Li₂Sn(OH)₆·2H₂O in P2₁/c
functional: r²SCAN + SOC
r2SCAN band gap with spin-orbit coupling: 5.09 eV

ordered K₀.₈Na₀.₂Cl in R3̄m
functional: r²SCAN + SOC
r2SCAN band gap with spin-orbit coupling: 5.82 eV

ordered AgAlTe₀.₅S₁.₅ in C2
functional: r²SCAN + SOC
r2SCAN band gap with spin-orbit coupling: 2.00 eV

ordered Ba₀.₈Ca₀.₂S in R3̄m
functional: r²SCAN + SOC
r2SCAN band gap with spin-orbit coupling: 2.44 eV

Rb₄SrU₃S₁₂ in Im3̄m
functional: r²SCAN + SOC
r2SCAN band gap with spin-orbit coupling: 0.34 eV

LaTiTaO₆ in C2
functional: r²SCAN + SOC
r2SCAN band gap with spin-orbit coupling: 3.91 eV

C13H14ClN5 in P-1
functional: r²SCAN + SOC
r2SCAN band gap with spin-orbit coupling: 2.40 eV

BaCuPS₄ in I4̄
functional: r²SCAN + SOC
r2SCAN band gap with spin-orbit coupling: 2.28 eV

ordered K₀.₅Na₀.₅GaBr₄ in R3̄
functional: r²SCAN + SOC
r2SCAN band gap with spin-orbit coupling: 3.95 eV

RbLi₂PaBr₈ in C2/m
functional: r²SCAN + SOC
r2SCAN band gap with spin-orbit coupling: 1.22 eV

C₁₆H₁₂BrNO₂ in P1̄
functional: r²SCAN + SOC
r2SCAN band gap with spin-orbit coupling: 3.03 eV

Mg₂ZrSnO₆ in R3
functional: r²SCAN + SOC
r2SCAN band gap with spin-orbit coupling: 4.80 eV

C13H9Cl2N5OS2 in P-1
functional: r²SCAN + SOC
r2SCAN band gap with spin-orbit coupling: 2.99 eV

AgSe₂Cl in P2₁/c
functional: r²SCAN + SOC
r2SCAN band gap with spin-orbit coupling: 1.61 eV

K₃Ca(CO₃)(PO₄) in P2₁/m
functional: r²SCAN + SOC
r2SCAN band gap with spin-orbit coupling: 5.06 eV

NaClF₂ in P6₃/mmc
functional: r²SCAN + SOC
r2SCAN band gap with spin-orbit coupling: 2.75 eV

BiIrBr6 in C2
functional: r²SCAN + SOC
r2SCAN band gap with spin-orbit coupling: 1.41 eV

Rb₂TeBr₄F₂ in C2/m
functional: r²SCAN + SOC
r2SCAN band gap with spin-orbit coupling: 2.34 eV

KCu₂ICl₂ in P2₁/m
functional: r²SCAN + SOC
r2SCAN band gap with spin-orbit coupling: 2.46 eV

Sn₄(C₂O₄)(PO₄)₂ in P2₁/c
functional: r²SCAN + SOC
r2SCAN band gap with spin-orbit coupling: 2.43 eV

BaAu2Se2 in I41/amd
functional: r²SCAN + SOC
r2SCAN band gap with spin-orbit coupling: 1.59 eV

GaAs₃O₉ in Cc
functional: r²SCAN + SOC
r2SCAN band gap with spin-orbit coupling: 3.38 eV